- Sc-Ga-Al compound Sc3Ga2Al in Cmmm: DFT (r2SCAN) mean Bader charge on scandium atoms 1.34 e, mean Bader charge on gallium atoms -1.44 e, mean Bader charge on aluminum atoms -1.13 e
- copper gallium chloride CuGaCl4 in Pna21: DFT (r2SCAN) mean Bader charge on copper atoms 0.67 e, mean Bader charge on gallium atoms 1.64 e, mean Bader charge on chlorine atoms -0.58 e
- gold indium sulfide AuInS2 in P63/mmc: DFT (r2SCAN) mean Bader charge on gold atoms 0.18 e, mean Bader charge on indium atoms 1.45 e, mean Bader charge on sulfur atoms -0.81 e
- ScNiC in P42/mmc: DFT (r2SCAN) mean Bader charge on scandium atoms 1.73 e, mean Bader charge on nickel atoms -0.08 e, mean Bader charge on carbon atoms -1.65 e
- Y-Al compound Y6Al7 in R-3m: DFT (r2SCAN) mean Bader charge on yttrium atoms 1.01 e, mean Bader charge on aluminum atoms -0.87 e
- ordered Ba0.75Sr0.25In in P4/mmm: DFT (r2SCAN) mean Bader charge on barium atoms 1.13 e, mean Bader charge on strontium atoms 1.29 e, mean Bader charge on indium atoms -1.17 e
- rubidium calcium tantalum sulfide RbCaTaS4 in P21/m: r²SCAN+rVV10 mean Bader charge on rubidium atoms 0.84 e, mean Bader charge on calcium atoms 1.55 e, mean Bader charge on tantalum atoms 2.04 e, mean Bader charge on sulfur atoms -1.11 e
- CuAs7PS7Cl in P21/c: r²SCAN+rVV10 mean Bader charge on copper atoms 0.53 e, mean Bader charge on arsenic atoms 0.49 e, mean Bader charge on phosphorus atoms 0.96 e, mean Bader charge on sulfur atoms -0.61 e, mean Bader charge on chlorine atoms -0.66 e